Computed values

With r2SCAN+D4, we obtain for lithium borohydride (LiBH4) (No. 216) a total magnetic moment of 0.00 μB/formula unit.
Calculations on Er5P4Se (Immm) with r2SCAN meta-GGA (remark: 4f moments left out) yield a total magnetic moment of 0.00 μB/formula unit.